Crystal & Symmetry & Theory & Remark & Result \\
\hline
N$_{2}$SeSn$_{2}$ & #194 & PBEsol & - & cell volume V 158.3 Å³; number of formula units Z 2; volume per atom 15.83 Å³ \\
ReTcCoP & I-4 & r2SCAN & - & cell volume V 400.3 Å³; number of atoms in the cell 32 \\
MnP-type GePt & - & r2SCAN & - & cell volume V (Z = 4) 131.3 Å³ \\
C14 HfMn2 & P63/mmc & rVV10 & - & cell volume V 171.0 Å³; number of formula units Z 4 \\
Ag$_{2}$InScTi$_{2}$ & #107 & HISS & doubtful & cell volume V (24 atoms) 464.7 Å³ \\
Co$_{2}$In$_{3}$Sc$_{3}$ & #189 & r2SCAN & - & cell volume V (Z = 1) 153.6 Å³; volume per atom 19.20 Å³ \\
Mg & Fm-3m & AM05 & - & cell volume V (4 atoms) 90.54 Å³ \\
S$_{3}$SeTe$_{2}$Zn$_{6}$ & #156 & PET-OMAD-S (machine-learned potential) & - & cell volume V (12 atoms) 270.5 Å³ \\